Calculated properties

Within r2SCAN meta-GGA, LaGaAl₂ (space group No. 40) is found to have a real dielectric function ε1(633 nm) of -8.5 and an imaginary part of the dielectric function at 633 nm of 28.
the cubic PbSe(110)/rhombohedral CuAlO₂(011̄2) interface was studied in r2SCAN+rVV10 with HSE06 band edges, where its valence band offset (PbSe relative to CuAlO₂) equals 1.21 eV.
Within HSE06 + spin-orbit coupling, electrons as charge carriers in CsAuTe (space group No. 51) is found to have a max. power factor/τ (T = 300 K) of 3.4 ×10¹⁰ W/(m K² s), a max. power factor/τ (T = 600 K) of 9.1 ×10¹⁰ W/(m K² s) and a max. power factor/τ (T = 900 K) of 16 ×10¹⁰ W/(m K² s).
Nb₁₄WAu (space group No. 65) was studied in r2SCAN meta-GGA, where its ε2 at 3 eV excluding the intraband (Drude) term equals 19 and its ε2 at 5 eV excluding the intraband (Drude) term equals 17.
Within r2SCAN+U, K2Ce2CoO6 (space group C2/m) is found to have an energy above the ground-state hull of 113 meV atom⁻¹ and a crystal density of 4.46 g/cm^3.
Sr₂ZrSnO₆ (space group No. 12) was studied in r2SCAN meta-GGA (remark: without LO-TO splitting), where its highest Γ-point phonon frequency equals 787 cm-1.
Within r2SCAN+rVV10, ordered Mg₀.₅Hg₀.₅Se (space group No. 8) is found to have an electric field gradient Vzz at Mg of 0.53 ×10²¹ V/m², a Mg quadrupolar asymmetry parameter ηQ of 0.61, a Mg quadrupolar coupling magnitude of 2.57 MHz and a frequency of the uppermost Mg NQR line of 0.727 MHz.
Ba₂BiAs₂ (space group No. 71) was studied in r2SCAN+rVV10, where its ε2 at 3 eV excluding the intraband (Drude) term equals 12 and its ε2 at 5 eV excluding the intraband (Drude) term equals 6.5.
Within MACE-MPA-0 (machine-learned potential), AuRhS₂ (space group No. 166) is found to have a lowest optical phonon frequency at Γ (imaginary shown as negative) of 74.16 cm-1.
The (111) face of L12 NbZn₃ (NbZn₃-terminated, with NbZn₃ beneath) was studied in r2SCAN meta-GGA, where its work function equals 4.1 eV.
La3Ga4Ge (space group I4/mcm) was studied in r2SCAN meta-GGA, where its density of electronic states at εF equals 0.53 per eV per atom.
Within r2SCAN meta-GGA, Hf (space group Im-3m) is found to have a crystal density of 13.36 g/cm^3, a formation energy ΔEcp relative to the most competing phases of 211 meV atom⁻¹ and a density of states at the Fermi level of 1.80 per eV per atom. Experiment gives it a density of 12.61 g/cm³ (bcc, 2273 K).
LaRuSiN (space group P4/nmm) was studied in r2SCAN meta-GGA, where its reflectivity at 450 nm equals 34 %, its reflectivity at 550 nm equals 37 %, its reflectivity at 633 nm equals 29 % and its reflectivity at 650 nm equals 28 %.
CoNiPd₂As₂ (space group No. 72) was studied in r2SCAN meta-GGA, where its Ni quadrupolar coupling magnitude equals 3.03 MHz, its frequency of the uppermost Ni NQR line equals 1.57 MHz, its electric field gradient Vzz at As equals -6.32 ×10²¹ V/m², its As quadrupolar asymmetry parameter ηQ equals 0.33, its As quadrupolar coupling magnitude equals 47.5 MHz and its frequency of the uppermost As NQR line equals 24.2 MHz.
Within r2SCAN+rVV10, the (210) surface of Mg5Te4S (space group I-4) is found to have a surface ionization potential of 6.0 eV.
YCu4Sn (space group F-43m) was studied in r2SCAN meta-GGA, where its Sn 5p electron count per atom (filled states) equals 3.2 and its EF-referenced center of mass of the occupied Sn 5p partial DOS equals -3.85 eV.
In₂UBr₆ (space group No. 14) was studied in r2SCAN+U, where its hole mass mh at 24 degrees from [101] equals 2.5 m0, its hole mass mh at 9 degrees from [101̄] equals 4.0 m0 and its hole effective mass along the b axis equals 9.8 m0.
Within r2SCAN meta-GGA, Cr₅B₃ (space group No. 140) is found to have a net magnetic moment μ of 0.0 μ_B/atom.
Within SCAN, HfNbAg (space group No. 129) is found to have a DOS near EF (about ±0.2 eV) of 0.782 states/eV per atom.
Within r2SCAN+rVV10, K2UBr6 (space group P-31m) is found to have a calculated monolayer bandgap Eg of 1.11 eV and a calculated smallest monolayer direct gap within a single spin channel of 1.11 eV.
ordered CdTe₀.₂₅Se₀.₇₅ (space group No. 215) was studied in a photovoltaic cell's simulation (drift-diffusion, with HSE06's gap and AMSET on r2SCAN's bands), where its PCE under a 638 nm laser equals 34.1 %, its fill factor (FF) under a 638 nm laser equals 80 %, its Isc per watt of incident laser power at 638 nm equals 506 mA/W and its Voc under 638 nm laser irradiation equals 0.85 V.
Within r2SCAN meta-GGA, zinc hexafluorostannate (space group No. 148) is found to have a mean net atomic charge of Zn from Bader analysis of 1.57 e, a mean net atomic charge of Sn from Bader analysis of 2.87 e and a mean net atomic charge of F from Bader analysis of -0.74 e.
Ti₂PdPt₃ (space group No. 65) was studied in r2SCAN meta-GGA, where its elastic shear modulus equals 94.4 GPa, its elastic modulus equals 248 GPa, its transverse contraction ratio equals 0.32, its crystal density equals 14.4 g/cm^3, its B equals 224 GPa and its universal anisotropy equals 0.32.
Within r2SCAN meta-GGA, tetragonal perovskite TiSnO3 (space group P4mm) is found to have an electron Fröhlich coupling constant of 3.04, a conduction-band polaron binding energy of 167 meV, an αh of 1.85, an Eb (hole polaron) of 100 meV, an effective mass of the hole polaron of 0.82 m0 and a mean longitudinal optical phonon energy of 53 meV.